Crystal; Space group; Method; Result
VSbO2Cl; P21/m; HSE; sizes of the largest moments within atomic spheres (V) 2.21 μB
cryolite-type sodium hexafluorochromate(III); -; HSE; sizes of the largest moments within atomic spheres (Cr) 2.43 μB
Rb2KMgF6; I4/m; HSE; sizes of the largest moments within atomic spheres (F) 0.24 μB
BiCoO5P; No. 14; HSE; sizes of the largest moments within atomic spheres (Co) 2.62 μB